Cs2NaSbCl6 double perovskite by r²SCAN+rVV10 → energy above the convex hull 0.0 meV atom⁻¹, cohesion energy 3.20 eV atom⁻¹, density 3.40 g/cc, formation energy with SOC -1.864 eV atom⁻¹
Al2 Ga9 Mg1 (space group P4/mmm, No. 123) by r²SCAN → L* value 97, CIE 1976 a* coordinate 0.00, CIELAB yellow-blue coordinate b* 0.00, C* value in CIELAB color space 0.00
Cu2 Ga1 Se3 (space group Imm2, No. 44) by r²SCAN → mean Bader atomic volume of copper 14.7 Å³, mean Bader atomic volume of gallium 14.8 Å³, mean Bader atomic volume of selenium 27.8 Å³
orthorhombic bismuth titanate (space group Aea2, No. 41), electron carriers by r²SCAN+SOC → 600 K Seebeck coefficient when doped to 1e+18 carriers per cubic centimeter -606 uV/K, 600 K Seebeck coefficient when doped to 1e+19 carriers per cubic centimeter -409 uV/K, 600 K Seebeck coefficient when doped to 1e+20 carriers per cubic centimeter -220 uV/K, 600 K Seebeck coefficient when doped to 1e+21 carriers per cubic centimeter -87 uV/K
Ag2 Cu1 Pt3 (space group P-3m1, No. 164) by GGA-PBEsol → bulk modulus 207 GPa
Cu3 O12 Ti4 (space group Im-3, No. 204) by r²SCAN → optical dielectric constant (real part, 633 nm) 9.0, imaginary part of the dielectric function at 633 nm 4.8
In1 Pd4 Sr1 (space group F-43m, No. 216) by r²SCAN → Drude plasma frequency 3.89 eV, RMS Fermi velocity 4.94 ×10⁵ m/s, bulk resistivity × electron mean free path 16.6 ×10⁻¹⁶ Ω m²
Ba2 O9 P2 Te1 (space group P-1, No. 2), missing Ba atom, Wyckoff 2i, at 0.37 0.81 0.42 in direct coordinates by r²SCAN with HSE06 band edges → (-/2-) level relative to the valence band maximum 2.01 eV, (-/2-) level's depth below the conduction band minimum 3.15 eV
Cu2OF2 (space group Fddd) by r²SCAN → first-neighbor distance r(Cu–O) 1.89 Å, first-neighbor distance r(Cu–F) 1.93 Å
MgVN2 (space group R-3m), (11-20) surface, 4.3 Å film by SevenNet-0 (machine-learned potential) → surface energy per unit area 1.65 J/m2
Al6 As6 Bi1 Ga1 In1 Sb1 (space group Cm, No. 8) by GGA-PBEsol → V/N 25.3 Å³/atom
Co2 In1 Ir2 Zn1 Zr2 (space group P-4m2, No. 115) by r²SCAN → V/N 15.8 Å³/atom
Lu2O3 (space group R-3c) by r²SCAN → mean net atomic charge of Lu from Bader analysis 2.18 e, mean net atomic charge of O from Bader analysis -1.45 e
Cr5 Fe1 Ta6 (space group Immm, No. 71) by r²SCAN → calculated fundamental gap including spin–orbit effects 0.00 eV
Cd1 Hf2 N1 (space group Cmcm, No. 63) by r²SCAN → total magnetic moment per atom 0.00 Bohr magnetons per atom
Sr2Rh3ZnSn4 (space group P-4m2) by r²SCAN → V_zz at the Sr nucleus 2.64 ×10²¹ V/m², electric field gradient asymmetry η at the strontium nucleus 0.57, unsigned quadrupole coupling constant (QCC) of Sr 19.5 MHz, maximum strontium nuclear quadrupole resonance (NQR) frequency 3.16 MHz, V_zz at the Zn nucleus 0.55 ×10²¹ V/m², electric field gradient asymmetry η at the zinc nucleus 0.00